{"compound": "CrBaF4", "space_group": "I4/mcm, No. 140", "method": "r2SCAN+U", "effective density of valence states at 300 K [per cm³]": 1.7e+21, "distance to the next valence band of its spin [eV]": 0.00}
{"compound": "VNpBaO6", "space_group": "P312, No. 149", "method": "r²SCAN", "effective density of valence states at 300 K [per cm³]": 4.9e+19, "distance to the next valence band of its spin [eV]": 1.03, "distance to the valence top of the other spin [eV]": 1.95}